{"formula": "Ga₄Sb₄P₅As₃", "sg": "Pmm2", "xc": "PBEsol", "cell volume V [Å³]": 340.1, "number of formula units Z": 1}
{"formula": "BeHgZn₂S₄", "sg": "R3m", "xc": "r2SCAN", "cell volume V (hexagonal axes, Z = 3) [Å³]": 472.4}
{"formula": "GaBiAl2O6", "sg": "Pm", "xc": "PBEsol", "cell volume V (20 atoms) [Å³]": 225.9}
{"formula": "AlIn₃N₄", "sg": "P4̄3m", "xc": "revTPSS", "cell volume V [Å³]": 114.6, "number of formula units Z": 1}
{"formula": "CoCu", "sg": "Pm3̄m", "xc": "PBEsol", "cell volume V (Z = 1) [Å³]": 21.89}
{"formula": "YAgSi", "sg": "P6̄2m", "xc": "r2SCAN", "cell volume V [Å³]": 179.9, "number of formula units Z": 3, "volume per atom [Å³]": 19.99}
{"formula": "SrPbBr₄", "sg": "C2/m", "xc": "r2SCAN+rVV10", "cell volume V [Å³]": 430.1, "number of atoms in the cell": 12}
{"formula": "NbSn2S5Se", "sg": "P3m1", "xc": "rev-vdW-DF2", "cell volume V (9 atoms) [Å³]": 198.6, "volume per atom [Å³]": 22.07}
{"formula": "K₂HgTe", "sg": "Fm3̄m", "xc": "r2SCAN+rVV10", "cell volume V [Å³]": 550.4, "number of formula units Z": 4}
{"formula": "BeZnGe₂Bi₄", "sg": "I4̄", "xc": "r2SCAN", "cell volume V (Z = 2) [Å³]": 477.3}
{"formula": "AgNiCoO₄", "sg": "P2/m", "xc": "HSEsol", "cell volume V [Å³]": 157.6, "number of formula units Z": 2}
{"formula": "RhIr2B2", "sg": "P21/m", "xc": "r2SCAN", "cell volume V (10 atoms) [Å³]": 114.1}